First-principles data

formula	space group	functional	remark	photon energy at which absorption reaches 1 per μm [eV]
YCuSe2	P3m1	r2SCAN+rVV10 with independent particles and HSE06's gap, where absorption reaches 1 per μm	by direct transitions alone, 0.59 eV above the indirect gap	2.55